DFT results

| compound | symmetry | method | mean linear thermal expansion at 300 K [ppm/K] | electrons part of thermal expansion [ppm/K] | mean Gruneisen parameter at 300 K | thermal pressure at 300 K [MPa/K] | zero point swelling [% of volume] |
|---|---|---|---|---|---|---|---|
| orthorhombic GaAu | Pnma, #62 | DFT-r2SCAN | 18.5 | 0.1 | 2.38 | 5.4 | 0.42 |